Computed values

crystal & symmetry & theory & result \\
\hline
ReCr$_3$ & Pm-3n & PBE & cell volume (Z = 2) 101.5 Å³ \\
full-Heusler MnRu$_2$Ge & - & vdW-DF-cx & cell volume V (16 atoms) 209.6 Å³ \\
AlScN$_2$ & P2/m & r²SCAN-L & unit cell volume 118.4 Å³; number of atoms in the cell 12; volume per atom 9.870 Å³ \\
Ca2GeO4 & Pnma & HSE06 & cell volume V (28 atoms) 406.6 Å³ \\
Hf3NiPt2AlSnSb & Imm2 & r2SCAN & unit-cell volume 359.3 Å³; number of atoms in the cell 18 \\
In5As3SO2 & Pmm2 & MACE-MPA-0+D3(BJ) (machine-learned potential) & unit-cell volume 287.2 Å³; number of atoms in the cell 11 \\
ReFe3 & P63/mmc & PBEsol & cell volume (Z = 2) 87.73 Å³; volume per atom 10.97 Å³ \\
RbLi2InBr4Cl2 & P-1 & PET-MAD-S 1.6 (machine-learned potential) & volume of the conventional unit cell (Z = 1) 308.8 Å³ \\
Bi$_2$AlGa & P3m1 & PET-OMAD-S (machine-learned potential) & unit cell volume 127.4 Å³; number of formula units Z 1; volume per atom 31.84 Å³ \\
rock-salt YN & Fm-3m & r²SCAN+rVV10 & cell volume V 116.7 Å³; number of formula units Z 4 \\
Al$_6$Rh$_3$W$_2$Nb & Cmmm & HSE06 & volume of the unit cell (24 atoms) 345.4 Å³ \\
Ta3NbVN5 & P3m1 & r2SCAN & unit-cell volume 103.9 Å³; number of formula units Z 1 \\
LuGaZrSn4O13 & C2/m & HSE06 & unit-cell volume (80 atoms) 1022 Å³ \\
NbMoS$_4$ & Cmmm & PET-OMAD-S (machine-learned potential) & cell volume (12 atoms) 224.3 Å³ \\
InY$_2$La & Pmm2 & PBEsol & unit cell volume (Z = 1) 116.7 Å³ \\
C4H9N & P21/c & PET-OMat-S+D3(BJ) (machine-learned potential) & unit cell volume 425.4 Å³; number of formula units Z 4 \\